Calculated properties

Cu (copper); r2SCAN; G 57.6 GPa; Young's modulus (Y) 155 GPa; negative ratio of transverse to axial strain 0.34; density ρ 9.22 g/cm^3; bulk modulus under hydrostatic loading 164 GPa; universal elastic anisotropy (AU) 1.8 [experiment: shear modulus = 48.3 GPa (fcc), Young's modulus = 130 GPa (soft), Poisson's ratio = 0.34 (fcc, 298 K), density = 8.96 g/cm³ (fc cubic, 293 K), bulk modulus = 140 GPa (293 K, soft)]
AgSeSrTe2Y (Cmcm); r2SCAN+rVV10; G 26.4 GPa; Young's modulus (Y) 66.7 GPa; negative ratio of transverse to axial strain 0.26; density ρ 6.00 g/cm^3; bulk modulus under hydrostatic loading 47.1 GPa; universal elastic anisotropy (AU) 0.15
LaSe5Y4 (C2/m); r2SCAN; G 35.3 GPa; Young's modulus (Y) 92.4 GPa; negative ratio of transverse to axial strain 0.31; density ρ 5.96 g/cm^3; bulk modulus under hydrostatic loading 80.8 GPa; universal elastic anisotropy (AU) 3.8
Ta4C5 (I4/m); r2SCAN; G 173 GPa; Young's modulus (Y) 427 GPa
C10H8CdCl2N2 (C2/c); r2SCAN+rVV10; G 5.4 GPa; Young's modulus (Y) 14.5 GPa; negative ratio of transverse to axial strain 0.35; density ρ 2.16 g/cm^3; bulk modulus under hydrostatic loading 14.4 GPa; universal elastic anisotropy (AU) 6.0
AgS4Ti2 (Fd-3m); r2SCAN; G 25.2 GPa; Young's modulus (Y) 69.1 GPa; negative ratio of transverse to axial strain 0.37; density ρ 4.02 g/cm^3; bulk modulus under hydrostatic loading 87.1 GPa; universal elastic anisotropy (AU) 0.50
Nb2Si6Ta (C222); r2SCAN; G 154 GPa; Young's modulus (Y) 363 GPa; negative ratio of transverse to axial strain 0.18; density ρ 6.81 g/cm^3; bulk modulus under hydrostatic loading 187 GPa; universal elastic anisotropy (AU) 0.05
BeCN2 (I-4m2); r2SCAN; G 39 GPa; Young's modulus (Y) 107 GPa